{"compound": "Nb2NS2", "space_group": "P-3m1", "method": "r²SCAN+rVV10", "density [g/cm3]": 5.47, "energy relative to competing phases [meV/atom]": 90, "cohesion energy [eV/atom]": 6.14, "Fermi-level density of states [per eV per atom]": 0.33}
{"compound": "K₂MnTiCl₆", "space_group": "Pmc2₁", "method": "r²SCAN+U", "density [g/cm3]": 2.48, "energy relative to competing phases [meV/atom]": 12}